{"compound": "Ti13In3", "space_group": "P-6m2", "method": "r2SCAN", "remark": "the magnetic order is undecided", "largest atomic moment [μB]": 0.56, "magnetisation [T]": 0.01, "size of the spin polarisation at Fermi level [%]": 3, "lead of parallel spins over the best other order [meV per magnetic atom]": -3}
{"compound": "ZnV₃O₇", "space_group": "Pnma", "method": "r²SCANh", "remark": "the magnetic order is undecided", "largest atomic moment [μB]": 0.72, "magnetisation [T]": 0.26, "lead of parallel spins over the best other order [meV per magnetic atom]": 0.6}
{"compound": "Zn2Al3CrO8", "space_group": "R-3m", "method": "HSE06", "largest atomic moment [μB]": 2.46, "magnetisation [T]": 0.00, "lead of parallel spins over the best other order [meV per magnetic atom]": -2}